Computed values

compound, symmetry, theory, result
orthorhombic EuK4P2S8, "Ibam, #72", r2SCAN+rVV10 shifted to the HSE06 gap, refractive index at 589 nm (along a) 2.01; refractive index at 589 nm (along b) 2.08; refractive index at 589 nm (along c) 2.05
rhombohedral rubidium lithium lead chloride RbLiPb2Cl6, "R3, #146", r2SCAN+rVV10 shifted to the HSE06 gap, refractive index at 589 nm (across c) 1.96; refractive index at 589 nm (along c) 1.95
LiCdRuF6, P-31c, r2SCAN shifted to the HSE06 gap, refractive index at 589 nm (across c) 1.63; refractive index at 589 nm (along c) 1.60
orthorhombic B2MoO6, "Ibam, #72", r2SCAN shifted to the HSE06 gap, refractive index at 589 nm (along a) 1.92; refractive index at 589 nm (along b) 2.05; refractive index at 589 nm (along c) 2.11
thiogallate-type Al2CdSe4, -, r2SCAN+rVV10 shifted to the HSE06 gap, refractive index at 589 nm (across c) 2.51; refractive index at 589 nm (along c) 2.49
tetragonal potassium thallium iodide K3TlI4, "I4/mmm, #139", r2SCAN+rVV10 shifted to the HSE06 gap, refractive index at 589 nm (across c) 2.00; refractive index at 589 nm (along c) 1.95
CsPb2PdBr8, P-1, r2SCAN+rVV10 shifted to the HSE06 gap, refractive index at 589 nm (at 48° from b) 2.60; refractive index at 589 nm (at 56° from c) 2.53; refractive index at 589 nm (at 34° from a) 2.90
triclinic C12H10AgN5O3, "P-1, #2", r2SCAN+rVV10 shifted to the HSE06 gap, refractive index at 589 nm (at 60° from c) 1.69; refractive index at 589 nm (at 37° from b) 1.89; refractive index at 589 nm (at 31° from c) 2.01
monoclinic lanthanum manganese zirconium sulfide La2MnZrS6, "P2_1/c, #14", r2SCAN shifted to the HSE06 gap, refractive index at 589 nm (at 23° from a) 2.89; refractive index at 589 nm (at 57° from c) 2.94; refractive index at 589 nm (along b) 3.03
monoclinic lithium hafnium vanadium oxide Li4HfVO6, "C2, #5", r2SCAN+U shifted to the HSE06 gap, refractive index at 589 nm (at 36° from c) 1.93; refractive index at 589 nm (along b) 2.01; refractive index at 589 nm (at 17° from a) 2.11
monoclinic rubidium sodium silver arsenide Rb3NaAg2As2, "Pm, #6", r2SCAN+rVV10 shifted to the HSE06 gap, refractive index at 589 nm (at 37° from c) 2.92; refractive index at 589 nm (at 49° from a) 3.57; refractive index at 589 nm (along b) 4.01
Cu2MgSnTe4, I-42m, r2SCAN+rVV10 shifted to the HSE06 gap, refractive index at 589 nm (across c) 2.77; refractive index at 589 nm (along c) 3.06
tetragonal AsHoOZn, "P4/nmm, #129", r2SCAN shifted to the HSE06 gap, refractive index at 589 nm (across c) 3.51; refractive index at 589 nm (along c) 3.18
triclinic C10H9BrN4S, "P-1, #2", r2SCAN+rVV10 shifted to the HSE06 gap, refractive index at 589 nm (at 50° from b) 1.58; refractive index at 589 nm (at 31° from a) 2.01; refractive index at 589 nm (at 36° from c) 2.32
orthorhombic lanthanum tungsten carbide La2WC3, "Cmce, #64", r2SCAN shifted to the HSE06 gap, refractive index at 589 nm (along a) 3.61; refractive index at 589 nm (along b) 4.03; refractive index at 589 nm (along c) 3.41
monoclinic CdPS4Tl, "P2_1/m, #11", r2SCAN+rVV10 shifted to the HSE06 gap, refractive index at 589 nm (nearly perpendicular to the bc plane) 2.63; refractive index at 589 nm (along b) 2.64; refractive index at 589 nm (at 9° from c) 2.78
tetragonal Br2Cl4Cs2Ta, "I4/mmm, #139", r2SCAN+rVV10 shifted to the HSE06 gap, refractive index at 589 nm (across c) 1.78; refractive index at 589 nm (along c) 1.73
orthorhombic barium indium antimonide Ba3InSb3, "Cmce, #64", r2SCAN+rVV10 shifted to the HSE06 gap, refractive index at 589 nm (along a) 3.56; refractive index at 589 nm (along b) 3.59; refractive index at 589 nm (along c) 3.51
monoclinic Cm5Nb2O12, "C2/m, #12", r2SCAN shifted to the HSE06 gap, refractive index at 589 nm (along b) 1.63; refractive index at 589 nm (along c) 2.23; refractive index at 589 nm (perpendicular to the bc plane) 2.31
orthorhombic cesium silver mercury selenide CsAgHgSe2, "Cmme, #67", r2SCAN+rVV10 shifted to the HSE06 gap, refractive index at 589 nm (along a) 2.75; refractive index at 589 nm (along b) 2.86; refractive index at 589 nm (along c) 2.70
monoclinic sodium cerium tin bromide NaCeSn2Br8, "P2/m, #10", r2SCAN+U shifted to the HSE06 gap, refractive index at 589 nm (at 35° from a) 2.01; refractive index at 589 nm (along b) 2.03; refractive index at 589 nm (at 36° from c) 2.04
monoclinic C13H21NO4S, "C2, #5", r2SCAN+rVV10 shifted to the HSE06 gap, refractive index at 589 nm (at 51° from c) 1.65; refractive index at 589 nm (at 25° from a) 1.65; refractive index at 589 nm (along b) 1.66
trigonal strontium rhodium copper hydride SrRhCuH6, "P312, #149", r2SCAN shifted to the HSE06 gap, refractive index at 589 nm (across c) 3.06; refractive index at 589 nm (along c) 2.23
Mg2Ga2S5, P-3m1, r2SCAN+rVV10 shifted to the HSE06 gap, refractive index at 589 nm (across c) 2.37; refractive index at 589 nm (along c) 2.47